Compound	Space group	Theory	Result
elpasolite Rb2KScF6	Fm-3m, no. 225	PET-OMat-S (machine-learned potential)	unit-cell volume 773.1 Å³; number of atoms in the cell 40
Rb3Li3ZnCd2S6	F222	PBEsol	unit-cell volume 1358 Å³; number of atoms in the cell 60
ScBiGa2O6	R3, no. 146	PBE	unit-cell volume (hexagonal axes, Z = 3) 355.3 Å³; volume per atom 11.84 Å³
Eu4Sb2O	I4/mmm, no. 139	PBEsol	unit-cell volume (14 atoms) 376.0 Å³; volume per atom 26.86 Å³
Zn3Pt3Si2	Pmmm, no. 47	PBEsol	unit-cell volume 111.7 Å³; number of formula units Z 1; volume per atom 13.96 Å³
K2Fe(CO3)2	C2/m, no. 12	r2SCAN+U	unit-cell volume (Z = 2) 268.4 Å³
KLiTa2O6	Pmm2, no. 25	PBE	unit-cell volume 129.5 Å³; number of formula units Z 1
C11H9F2N3O	P-1, no. 2	r2SCAN+rVV10	unit-cell volume 496.6 Å³; number of formula units Z 2; volume per atom 9.550 Å³
TlMgCl3	Pm-3m, no. 221	r2SCAN	unit-cell volume 123.2 Å³; number of atoms in the cell 5; volume per atom 24.64 Å³
NbOsSb	F-43m, no. 216	r2SCAN	unit-cell volume 238.3 Å³; number of atoms in the cell 12
YGdAl4	F-43m, no. 216	SOGGA	unit-cell volume 475.6 Å³; number of formula units Z 4; volume per atom 19.81 Å³
Fe2PtNi5	Pmmm, no. 47	PBEsol	unit-cell volume 90.23 Å³; number of formula units Z 1; volume per atom 11.28 Å³
Ni2Mo3O12	Pbcn, no. 60	r2SCAN+U	unit-cell volume (Z = 4) 1030 Å³
ZrCd2Pb	P4/mmm	PBE	unit-cell volume (Z = 1) 91.76 Å³
LaInSi	Pmmm, no. 47	PBEsol	unit-cell volume (6 atoms) 147.0 Å³
NaLi2AgI4	I-42m, no. 121	SevenNet-0 (machine-learned potential)	unit-cell volume 582.9 Å³; number of formula units Z 2
MgZr2Ir5B2	P4/mbm, no. 127	r2SCAN	unit-cell volume (20 atoms) 278.0 Å³; volume per atom 13.90 Å³
NbZrS2Te2	P-6m2	r2SCAN+rVV10	unit-cell volume 144.7 Å³; number of formula units Z 1
IrCu3	Cmmm	PBEsol	unit-cell volume (Z = 2) 99.89 Å³
TiMnPd6	P4/mmm, no. 123	r2SCAN	unit-cell volume 119.0 Å³; number of atoms in the cell 8
Be11NiSe12	Fdd2	r2SCANh	unit-cell volume 3053 Å³; number of atoms in the cell 192
Pb2ZnO2Br2	C2/m, no. 12	r2SCAN+rVV10	unit-cell volume 297.2 Å³; number of formula units Z 2; volume per atom 21.23 Å³
V17S32	P-3m1, no. 164	r2SCAN	unit-cell volume (49 atoms) 885.9 Å³
LiCu2Sn	P63/mmc	r2SCAN	unit-cell volume 119.8 Å³; number of atoms in the cell 8
SrCaZrVO6	Pmmm	CHGNet 0.3.0 (machine-learned potential)	unit-cell volume (10 atoms) 131.3 Å³; volume per atom 13.13 Å³
PbSi6C	P-42m, no. 111	LDA	unit-cell volume (8 atoms) 147.3 Å³
CaZrV2O8	I-4m2	r2SCAN	unit-cell volume (24 atoms) 301.9 Å³; volume per atom 12.58 Å³
PdTaNbS6	Cm, no. 8	rev-vdW-DF2	unit-cell volume (Z = 2) 347.4 Å³
TaCr4Al3	P4/mmm	PBEsol	unit-cell volume 110.9 Å³; number of formula units Z 1
LuIn2Bi2As	P-6m2, no. 187	PBE+D3(BJ)	unit-cell volume (6 atoms) 216.4 Å³
Al3BP3As	Pmm2, no. 25	PBEsol	unit-cell volume 297.7 Å³; number of atoms in the cell 16
LiV2Cl5	C222_1, no. 20	r2SCAN+U	unit-cell volume (32 atoms) 676.8 Å³